Simulation summary

## Ba₄Pd₃ (space group R3̄m)
DFT (r2SCAN) results
Ba 5d partial density of states at the Fermi level per eV per Ba atom: 0.50
Pd 4d partial density of states at the Fermi level per eV per Pd atom: 0.065

## MgV₂Ru₃ (space group P4/mmm)
DFT (r2SCAN) results
V 3d partial density of states at the Fermi level per eV per V atom: 0.88
Ru 4d partial density of states at the Fermi level per eV per Ru atom: 0.23

## CeAm4N5 (space group R-3m)
DFT (r2SCAN) results
Ce 5d partial density of states at the Fermi level per eV per Ce atom: 0.13
Ce 4f partial density of states at the Fermi level per eV per Ce atom: 0.51
Am 6d partial density of states at the Fermi level per eV per Am atom: 0.21
Am 5f partial density of states at the Fermi level per eV per Am atom: 1.72
N 2p partial density of states at the Fermi level per eV per N atom: 0.14

## Ca₂Ag₅Ga₅ (space group Pmmm)
DFT (r2SCAN) results
Ca 3d partial density of states at the Fermi level per eV per Ca atom: 0.38
Ag 4d partial density of states at the Fermi level per eV per Ag atom: 0.053
Ga 4s partial density of states at the Fermi level per eV per Ga atom: 0.060
Ga 4p partial density of states at the Fermi level per eV per Ga atom: 0.36